{"formula": "BaLaAg2Sb2", "sg": "P-3m1", "xc": "r²SCAN+rVV10", "N(EF) including spin-orbit coupling [per eV per atom]": 0.48}
{"formula": "ThCu2P2", "sg": "P-3m1", "xc": "r²SCAN", "incompressibility [GPa]": 117}
{"formula": "C15H26O3S", "sg": "P1", "xc": "r²SCAN+rVV10", "effective electron mass along a direction 5° from [010] [mₑ]": 1.4, "effective electron mass at 6° to the a* axis [mₑ]": 21}
{"formula": "MgGaRhO4", "sg": "Imma", "case": "at T = 300 K", "xc": "r²SCAN", "frequency at 50% cumulative lattice thermal conductivity [cm^-1]": 85, "frequency at 90% cumulative lattice thermal conductivity [cm^-1]": 193}
{"formula": "Pd3Al", "sg": "Pm-3m", "xc": "r²SCAN", "net magnetic moment μ [Bohr magnetons per atom]": 0.0}
{"formula": "SrMg4In4", "sg": "P42/nmc", "xc": "r²SCAN", "density of states at the Fermi level [per eV per atom]": 0.34}
{"formula": "C14H10Cl4", "sg": "P21", "xc": "r²SCAN+rVV10", "bulk/shear modulus ratio": 2.52, "longitudinal sound velocity [km/s]": 3.14, "shear wave velocity [km/s]": 1.60, "average sound velocity [km/s]": 1.79, "characteristic Debye temperature Θ [K]": 236, "minimum lattice contribution to the thermal conductivity [W/mK]": 0.69}
{"formula": "Cs3(SeO4)F", "sg": "I4/mcm", "xc": "r²SCAN", "electron mass m* in the basal (ab) plane [mₑ]": 0.58, "electron effective mass along [001] [mₑ]": 0.52}
{"formula": "Ag3PS4", "sg": "P-43n", "case": "holes", "xc": "HSE06+SOC", "Seebeck coefficient (1e+18 cm⁻³ doping, 600 K) [μV K⁻¹]": 709, "Seebeck coefficient (1e+19 cm⁻³ doping, 600 K) [μV K⁻¹]": 511, "Seebeck coefficient (1e+20 cm⁻³ doping, 600 K) [μV K⁻¹]": 315, "Seebeck coefficient (1e+21 cm⁻³ doping, 600 K) [μV K⁻¹]": 134}
{"formula": "cubic MgSe(100) with a tetragonal CdGeAs2(100) overlayer", "xc": "r²SCAN+rVV10", "work of separation per unit area [J/m²]": 0.411, "shortest interatomic distance across the interface [Å]": 2.49, "interface dipole [eV]": 0.642}
{"formula": "RbZnP3O9", "sg": "R32", "xc": "r²SCAN", "Kurtz–Perry effective second-harmonic generation coefficient dKP [pm/V]": 0.28, "largest nonlinear optical coefficient d with fundamental and second harmonic polarised in the same direction [pm/V]": 0.41, "nonlinear optical Miller delta δM [pm/V]": 0.139}
{"formula": "InGeTe3", "sg": "R-3", "case": "-4.5% equibiaxial strain in (0001)", "xc": "TM", "computed bandgap [eV]": 0.3}